Computed values

Crystal & Space group & Case & Theory & Remark & Result \\
\hline
stannite Cu2HgGeS4 & I-42m & F on S's site, in the growth that favours it most & r²SCAN with HSE06 band edges & - & defect formation energy at the valence band maximum (q = +1) 0.42 eV; defect formation energy at the valence band maximum (q = -1) 2.29 eV; defect formation energy at the valence band maximum (q = -2) 3.79 eV \\
AcMnO$_{2}$S & Cmcm & - & r²SCAN & - & energy offset ΔE to the next same-spin valence band 0.00 eV \\
ZnGePAs & R3m & at a pressure of 4 GPa & r²SCAN+SOC & - & mean atomic volume 20 Å³ per atom \\
TiNi$_{4}$Au & F-43m & neutral interstitial hydrogen, supercell of 24 atoms & r²SCAN+rVV10 & - & N(E) within ~0.4 eV of E$_{F}$ 0.661 states/eV per atom \\
c-silicon & - & bismuth on a lattice site neighboring interstitial carbon & HSE & the host may rearrange around Bi_Si–C_i(0); the host may rearrange around Bi_Si–C_i(-1) & (0/−) level relative to the valence band maximum 0.79 eV; (0/−) level's depth below the conduction band minimum 0.35 eV \\
KNa2BO3 & Pmmn & - & r²SCAN & - & ΔE$_{f}$ -2.1 eV atom⁻¹ \\
U$_{2}$OsC$_{2}$ & I4/mmm & ε$_{biax}$ = +3.6% in the (001) plane & GGA-PBEsol & without LO-TO splitting & highest Γ-point phonon frequency 670 cm-1 \\
Ba8As5H & I-4 & - & r²SCAN + spin-orbit coupling & - & magnitude of the valence-band spin splitting 72 meV; linear-in-k valence-band spin-splitting parameter 0.38 eV Å; conduction-electron spin splitting 0.00 meV \\
Cd$_{2}$OTe & I-42d & - & r²SCAN & - & ΔE$_{hull}$ 125 meV per atom; cohesive energy 2.60 eV atom⁻¹; density 6.43 g/cm3; E$_{form}$ (SOC) -0.783 eV atom⁻¹ \\
AuZn$_{5}$ & Cm & - & r²SCAN & - & Au 5d electron count per atom (filled states) 9.8; E$_{F}$-referenced center of mass of the occupied Au 5d partial DOS -5.47 eV; Zn 3d electron count per atom (filled states) 10; E$_{F}$-referenced center of mass of the occupied Zn 3d partial DOS -8.02 eV \\
Zr$_{5}$Mn$_{4}$Au & P4/mmm & - & r²SCAN & - & mean atomic volume 19 Å³ per atom \\
hexagonal gallium nitride & - & nitrogen-site phosphorus neighboring interstitial beryllium & HSE & the host may rearrange around P_N–Be_i(0) & metastable (+/0) level relative to the valence band maximum 2.92 eV; metastable (+/0) level's depth below the conduction band minimum 0.28 eV \\
α-tin monosulfide & - & - & r²SCAN+rVV10 & - & effective hole mass for density of states calculations 0.51 m_0; effective density of states at the valence band edge at room temperature 9.1e+18 cm^-3; energy spacing of the two uppermost valence bands 0.37 eV \\
Li$_{2}$PbTiCl$_{8}$ & P-1 & - & r²SCAN+rVV10 shifted to the HSE06 gap & - & static index of refraction (electronic only) 2.02; high-frequency dielectric constant 4.07; refractive index n (λ = 589 nm) 2.20; optical anisotropy Δn in the long-wavelength limit 0.209; birefringence at a wavelength of 589 nm 0.428; direct absorption onset at α = 1 μm⁻¹ 2.54 eV \\
Zn$_{4}$TeSe$_{3}$ & R3m & - & HSE & - & computed band-gap energy 1.4 eV \\
BaNpTcO$_{6}$ & P312 & - & r²SCAN+U & - & zz component of the Ba electric-field-gradient tensor in its principal axis system -11.9 ×10²¹ V/m²; EFG asymmetry parameter η at the Ba site 0.00; magnitude of C$_{Q}$(Ba) 68.0 MHz; maximum barium nuclear quadrupole resonance (NQR) frequency 34.0 MHz; zz component of the Tc electric-field-gradient tensor in its principal axis system 0.40 ×10²¹ V/m²; EFG asymmetry parameter η at the Tc site 0.00 \\
In$_{2}$ZrNb$_{2}$S$_{6}$ & R32 & - & r²SCAN+rVV10 & - & layer strain upon isolation from the bulk 0.0 %; centre-to-centre layer separation in the crystal 8.09 Å; closest atomic contact between neighboring layers 3.51 Å \\
In2RuMoSe6 & P1 & - & r²SCAN+rVV10 & - & density 6.11 g/cm3; decomposition energy ΔE$_{d}$ (compound minus competing phases) 61 meV per atom; cohesive energy 4.01 eV atom⁻¹ \\
Ca3Mg9Zn2 & Immm & - & r²SCAN & - & maximum ρλ over the transport axes 17.3 ×10⁻¹⁶ Ω m² \\
Hf$_{3}$AlN & Cmcm & - & r²SCAN & - & one-dimensional r.m.s. amplitude of vibration of hafnium atoms at 298 K 0.059 Å; one-dimensional r.m.s. amplitude of vibration of aluminum atoms at 298 K 0.071 Å; one-dimensional r.m.s. amplitude of vibration of nitrogen atoms at 298 K 0.065 Å \\
Ta$_{2}$Pt$_{9}$Cu & P4/mmm & - & r²SCAN & - & EFG asymmetry parameter η at the Ta site 0.00; zz component of the Cu electric-field-gradient tensor in its principal axis system 2.04 ×10²¹ V/m²; EFG asymmetry parameter η at the Cu site 0.00 \\
CuNiSn & P-62m & - & GGA-PBEsol & - & ΔE$_{f}$ 0.0 eV atom⁻¹ \\
La$_{6}$Bi$_{2}$As$_{3}$Te & C2/m & - & r²SCAN+rVV10 & - & nearest-neighbour La–As distance 3.08 Å; nearest-neighbour La–Bi distance 3.26 Å; nearest-neighbour La–Te distance 3.28 Å \\
LaNiRhSnP & P4/nmm & - & r²SCAN & - & magnitude of C$_{Q}$(Ni) 7.70 MHz; maximum nickel nuclear quadrupole resonance (NQR) frequency 3.85 MHz; zz component of the Rh electric-field-gradient tensor in its principal axis system -4.33 ×10²¹ V/m²; EFG asymmetry parameter η at the Rh site 0.00; zz component of the Sn electric-field-gradient tensor in its principal axis system -16.2 ×10²¹ V/m²; EFG asymmetry parameter η at the Sn site 0.00 \\
c-BN (001) with a V$_{3}$Pt overlayer & - & - & r²SCAN & - & specific interfacial energy 3.29 J/m² \\
VCoPt$_{6}$ & P4/mmm & - & r²SCAN & - & magnitude of C$_{Q}$(Co) 46.2 MHz; maximum cobalt nuclear quadrupole resonance (NQR) frequency 9.90 MHz \\
LaCrRuO$_{6}$ & P-1 & - & HSE & - & high-frequency dielectric constant 5.74; n 2.40; optical birefringence 0.497; reflectivity below the band gap 0.169; electronic polarizability α$_{e}$ 17.1 Å³ per formula unit \\
barium manganese tantalate & P-3m1 & - & r²SCAN+U and HSE06 & - & wavenumber ν̃ of the most intense IR line 178 cm-1; absolute infrared intensity of the most intense band 5513 km/mol; total integrated IR intensity 16890 km/mol; highest polar LO phonon frequency 816 cm-1 \\
SrSnS$_{3}$ & Pnma & tin self-interstitial & r²SCAN with HSE06 band edges & further charges may be stable & number of unpaired electrons in the +4 charge state 0.00; number of unpaired electrons in the +3 charge state 1; number of unpaired electrons in the +2 charge state 0.00; number of unpaired electrons in the +1 charge state 1; number of unpaired electrons in the 0 charge state 0.00 \\
Sr$_{12}$Mn$_{6}$O$_{23}$ & P-1 & - & r²SCAN+U & - & shear modulus μ 77 GPa; modulus of elasticity 191 GPa \\
CsKLi4Sb2 & Pmm2 & - & HSE & - & computed direct gap E$_{g}$^dir 1.33 eV; computed band gap with SOC 1.27 eV; computed SOC-corrected minimum direct gap 1.27 eV \\
RhCu2 & P-62m & - & HSE & doubtful & ΔE$_{f}$ 0.1 eV atom⁻¹ \\